At the r2SCAN+rVV10 level, triclinic RuC<sub>4</sub>O<sub>4</sub>F<sub>6</sub> (space group #2) shows an isochoric heat capacity (50 K) of 57 J/(mol K), an isochoric heat capacity (100 K) of 106 J/(mol K), an isochoric heat capacity (200 K) of 174 J/(mol K), an isochoric heat capacity (298 K) of 222 J/(mol K), an isochoric heat capacity (600 K) of 304 J/(mol K) and an isochoric heat capacity (1000 K) of 344 J/(mol K).
At the r2SCAN+rVV10 level, monoclinic PbSe (space group #8) shows an isochoric heat capacity (50 K) of 29.8 J/(mol K), an isochoric heat capacity (100 K) of 42.4 J/(mol K), an isochoric heat capacity (200 K) of 47.8 J/(mol K), an isochoric heat capacity (298 K) of 49.0 J/(mol K), an isochoric heat capacity (600 K) of 49.6 J/(mol K) and an isochoric heat capacity (1000 K) of 49.8 J/(mol K). In experiments on PbSe (Fm-3m), the heat capacity is 50.2 J/(mol K).
At the r2SCAN+U level, orthorhombic CaMoO<sub>3</sub> (space group #62) shows an isochoric heat capacity (50 K) of 11.0 J/(mol K), an isochoric heat capacity (100 K) of 39.0 J/(mol K), an isochoric heat capacity (200 K) of 79.0 J/(mol K), an isochoric heat capacity (298 K) of 98.0 J/(mol K), an isochoric heat capacity (600 K) of 116.5 J/(mol K) and an isochoric heat capacity (1000 K) of 121.5 J/(mol K).
According to DFT (r2SCAN), orthorhombic CaCuO<sub>2</sub> (space group #65) has an isochoric heat capacity (50 K) of 11.2 J/(mol K), an isochoric heat capacity (100 K) of 36.0 J/(mol K), an isochoric heat capacity (200 K) of 68.4 J/(mol K), an isochoric heat capacity (298 K) of 82.4 J/(mol K), an isochoric heat capacity (600 K) of 94.8 J/(mol K) and an isochoric heat capacity (1000 K) of 98.0 J/(mol K).
According to r2SCAN+rVV10, tetragonal Sc<sub>5</sub>Sb<sub>4</sub>Te (space group #87) has an isochoric heat capacity (50 K) of 80 J/(mol K), an isochoric heat capacity (100 K) of 169 J/(mol K), an isochoric heat capacity (200 K) of 224 J/(mol K), an isochoric heat capacity (298 K) of 237 J/(mol K), an isochoric heat capacity (600 K) of 246 J/(mol K) and an isochoric heat capacity (1000 K) of 248 J/(mol K).
According to r2SCAN+rVV10, tetragonal AgAlSiSe<sub>4</sub> (space group #82) has an isochoric heat capacity (50 K) of 58.8 J/(mol K), an isochoric heat capacity (100 K) of 103.6 J/(mol K), an isochoric heat capacity (200 K) of 143.5 J/(mol K), an isochoric heat capacity (298 K) of 158.2 J/(mol K), an isochoric heat capacity (600 K) of 170.1 J/(mol K) and an isochoric heat capacity (1000 K) of 172.9 J/(mol K).
At the r2SCAN+rVV10 level, rhombohedral Cs<sub>3</sub>Y<sub>2</sub>Br<sub>9</sub> (space group #167) shows an isochoric heat capacity (50 K) of 217 J/(mol K), an isochoric heat capacity (100 K) of 294 J/(mol K), an isochoric heat capacity (200 K) of 332 J/(mol K), an isochoric heat capacity (298 K) of 342 J/(mol K), an isochoric heat capacity (600 K) of 347 J/(mol K) and an isochoric heat capacity (1000 K) of 349 J/(mol K).
According to DFT (r2SCAN), rhombohedral ZnIn<sub>2</sub>SnO<sub>6</sub> (space group #146) has an isochoric heat capacity (50 K) of 31 J/(mol K), an isochoric heat capacity (100 K) of 82 J/(mol K), an isochoric heat capacity (200 K) of 157 J/(mol K), an isochoric heat capacity (298 K) of 196 J/(mol K), an isochoric heat capacity (600 K) of 234 J/(mol K) and an isochoric heat capacity (1000 K) of 243 J/(mol K).